Within r²SCAN+SOC, NiMoF6 (R-3) is found to have a theoretical direct gap E$_g$,dir of 0.583 eV.

Zr5NbN5H2 (P63mc) was studied in r2SCAN, where its total magnetic moment per atom equals 0.0 μB/atom.

M'-ytterbium tantalate(010) surface (terminated by 2 O over Yb) was studied in r2SCAN, where its m$_{loc}$ of the uppermost Yb sites equals 0.92 Bohr magnetons.

Within HSE06, monoclinic IrSnS (No. 14) is found to have a theoretical direct gap E$_g$^dir of 1.30 eV, a theoretical SOC-corrected band gap of 0.70 eV and a theoretical smallest same-k valence-to-conduction gap with SOC of 1.13 eV.

Ba5PdAu2O (Cmc21) was studied in r2SCAN, where its nearest-neighbour Ba–O distance equals 2.40 Å, its nearest-neighbour Ba–Pd distance equals 3.11 Å and its nearest-neighbour Ba–Au distance equals 3.37 Å.

Within r²SCAN+SOC, electron carriers in SrTi(PO<sub>4</sub>)<sub>2</sub> (C2/c) is found to have a thermoelectric power (TEP) at 300 K with doping of 1e+18 per cubic centimetre of -753 μV K⁻¹, a thermoelectric power (TEP) at 300 K with doping of 1e+19 per cubic centimetre of -555 μV K⁻¹, a thermoelectric power (TEP) at 300 K with doping of 1e+20 per cubic centimetre of -356 μV K⁻¹ and a thermoelectric power (TEP) at 300 K with doping of 1e+21 per cubic centimetre of -154 μV K⁻¹.

Within r²SCAN+rVV10, Rb2Nd2HfS6 (C2/m) (remark: 4f levels left out) is found to have an E above hull of 28 meV/atom, a ρ of 4.27 g/cm^3 and a ΔH$_f$ (incl. SOC) of -2.026 eV atom⁻¹.

Within r2SCAN, K2ScSi4O10F (I4/m) (at 300 K) is found to have a κ$_L$ ∥ c (within one 100 nm grain) of 1.9 W/m·K.